Mg₂NiAg (Fm3̄m) by hybrid DFT (HSE06) → mean atomic volume 16.1 Å^3/atom
Ba3NiTa2O9 (P-3m1) by HSE06+D3 → Ni spin moment 1.74 Bohr magnetons
KCuThSeS₂ (Cmcm) by r²SCAN+rVV10 → electric field gradient V_zz at K 0.60 ×10²¹ V/m², η_Q(K) 0.01, K NQCC (absolute value) 0.871 MHz, K NQR frequency ν_NQR (highest line) 0.435 MHz, electric field gradient V_zz at Cu -1.22 ×10²¹ V/m², η_Q(Cu) 0.57
Sr₂OsH₆ (Fm3̄m) by DFT (r2SCAN) → formation energy from the elements -0.69 eV per atom
HgAu₂F₈ (P4/mcc) by DFT (r2SCAN) → elastic tensor component C11 38.6 GPa, elastic tensor component C12 7.0 GPa, elastic tensor component C13 19.8 GPa, elastic tensor component C33 60.2 GPa, elastic tensor component C44 18.5 GPa, elastic tensor component C66 15.0 GPa
WMoSe₄ (Cmm2), hole-type charge carriers by HSE06 + spin-orbit coupling → maximum power factor per unit relaxation time (PF/τ) for Seebeck magnitudes ≥ 100 μV/K at 300 K 9.6 ×10¹⁰ W/(m K² s)
RbKPtP₂ (Cmcm) by r²SCAN+rVV10 → formation energy from the elements -0.62 eV per atom
CdAl₂O₄ (P4̄2m) by rSCAN → m_e* 0.37 m₀
La₃NiZn₃ (Cmcm) by DFT (r2SCAN) (remark: the magnetic order is undecided) → highest magnetic moment on any atom 0.07 Bohr magnetons, magnetisation μ_0M 0.02 T, magnitude of the spin polarization at the Fermi level 7 %
Ca4RhGa (C2/c) by DFT (r2SCAN) → plasma frequency 2.12 eV, rms Fermi velocity ⟨v_F²⟩^(1/2) 3.70 ×10⁵ m/s, ρ·λ 43.3 ×10⁻¹⁶ Ω m², lowest Drude plasma frequency 1.87 eV, maximum Drude plasma frequency 2.37 eV, product of resistivity and electron mean free path along the most favourable axis 35.8 ×10⁻¹⁶ Ω m²
CrPTeS₃ (C2/m) by r²SCAN+rVV10 → m_e*[100] 0.39 m₀, effective electron mass in the b direction 0.71 m₀, electron effective mass along the c axis 6.2 m₀
V₂NiGe (P4/mmm) by DFT (r2SCAN) → D_calc 7.58 g/cc